First-principles data

## CoAu3 (I4/mmm)
GGA-PBEsol results
remark: not the ground state
unit cell volume (Z = 2): 124.4 Å³

## Y2AlSi2 (Immm)
HSE12s results
unit cell volume (10 atoms): 202.6 Å³
volume per atom: 20.26 Å³

## CsGaNH (P3m1)
PET-OMat-S (machine-learned potential) results
cell volume: 67.94 Å³
number of atoms in the cell: 4

## CrRu3Al2 (Cmmm)
GGA-PBEsol results
unit cell volume (24 atoms): 309.9 Å³
volume per atom: 12.91 Å³

## CsClF6 (R-3)
HSE results
unit cell volume (hexagonal axes): 446.9 Å³
number of atoms in the cell: 24

## Al5Ga3Te2Se3S3 (P3m1)
PET-OMat-S+D3(BJ) (machine-learned potential) results
unit cell volume: 393.9 Å³
number of atoms in the cell: 16

## Hf2N2S (I4/mmm)
r²SCAN results
conventional cell volume: 199.9 Å³
number of formula units Z: 2

## Nb2Tl (I4/mmm)
rSCAN results
unit cell volume: 118.0 Å³
number of formula units Z: 2